cubic Mo₄Fe₂C [Fd3̄m]
functional: r²SCAN
number of electrons in occupied 4d states per Mo atom: 5.2
barycentre of the filled part of the Mo 4d band referenced to the Fermi energy: -3.03 eV
number of electrons in occupied 3d states per Fe atom: 6.6
barycentre of the filled part of the Fe 3d band referenced to the Fermi energy: -2.99 eV
number of electrons in occupied 2p states per C atom: 3.2
barycentre of the filled part of the C 2p band referenced to the Fermi energy: -5.07 eV

tetragonal Ag₄GeO₅ [I4]
functional: r²SCAN
number of electrons in occupied 4d states per Ag atom: 9.7
Ag 4d-band center vs. VBM (occupied states): -2.67 eV
number of electrons in occupied 4s states per Ge atom: 0.6
Ge 4s-band center vs. VBM (occupied states): -7.86 eV
number of electrons in occupied 4p states per Ge atom: 0.9
Ge 4p-band center vs. VBM (occupied states): -4.94 eV

hexagonal La₃AuGeSe₇ [P6₃]
functional: r2SCAN+rVV10
number of electrons in occupied 5d states per La atom: 1.8
number of electrons in occupied 4f states per La atom: 0.2
La 4f-band center vs. VBM (occupied states): -1.31 eV
number of electrons in occupied 5d states per Au atom: 9.5
Au 5d-band center vs. VBM (occupied states): -3.50 eV
number of electrons in occupied 4s states per Ge atom: 1.3

hexagonal V₄GaC₂S [P6̄m2]
functional: r²SCAN
number of electrons in occupied 3d states per V atom: 3.9
barycentre of the filled part of the V 3d band referenced to the Fermi energy: -2.96 eV
number of electrons in occupied 4s states per Ga atom: 1.2
barycentre of the filled part of the Ga 4s band referenced to the Fermi energy: -6.51 eV
number of electrons in occupied 4p states per Ga atom: 2.3
barycentre of the filled part of the Ga 4p band referenced to the Fermi energy: -3.30 eV